Simulation summary

crystal; symmetry; functional; result
Cu2HgSiTe3S; Cm; PET-OMAD-S (machine-learned potential); volume of the unit cell (16 atoms) 400.9 Å³
GeSiO4; Cmmm; rigid-ion Morse (force field); "volume of the unit cell 106.4 Å³; number of formula units Z 2; volume per atom 8.867 Å³"
LaZnSbO; P4/nmm; r2SCAN; volume of the unit cell (Z = 2) 172.3 Å³
mcconnellite (CuCrO2); -; PBE; "volume of the unit cell (hexagonal axes) 132.4 Å³; number of formula units Z 3"